Calculated properties

formula & symmetry & method & index of refraction at 589 nm along a principal axis tilted 31° from b & refractive index n at 5° from [100] (λ = 589 nm) & refractive index (589 nm, nearly ⊥ ab plane) \\
\hline
C16H12AgClN2O4S & P-1, #2 & r²SCAN+rVV10 shifted to the HSE06 gap & 1.75 & 1.87 & 2.03 \\